First-principles data

We ran DFT-PBEsol on neutral Va_Pd (site 2 of 4) in Ta2VPd9 (space group P4/mmm) (vs. pure elements, 24 atoms/cell) (remark: not the ground state) and found that its defect formation enthalpy ΔH_f is 2.41 eV.
We ran DFT-r2SCAN on neutral Va_Y in hexagonal YGaO3 (space group P6_3cm) (Wyckoff 4b, x = 1/3, y = 2/3, z = 0.04, under yttrium-rich conditions) and found that its defect formation enthalpy ΔH_f is 14.42 eV.
When neutral Va_Ag in AgCd2GaS4 (space group I-42m) (μ_Ag at the Ag-rich limit) is calculated with DFT-r2SCAN, the defect formation enthalpy ΔH_f is 1.29 eV.
We ran PET-MAD-S 1.6 (machine-learned potential) on a neutral Zr-on-Pd antisite (next to 8 Pd and 4 Zr) in ZrPd6Bi (space group P4/mmm) (32-atom cell, from the pure elements) and found that its defect formation enthalpy ΔH_f is 0.84 eV.